Computed values

Compound  Symmetry  System  Method  Result
MgCu3ZnSi  No. 160  -  DFT-r2SCAN  formation energy -0.14 eV per atom
α-BaAl2Ge2  -  p-type transport  HSE06+SOC  highest power factor over relaxation time (300 K) 5.5 ×10¹⁰ W/(m K² s); highest power factor over relaxation time (600 K) 14 ×10¹⁰ W/(m K² s); highest power factor over relaxation time (900 K) 22 ×10¹⁰ W/(m K² s)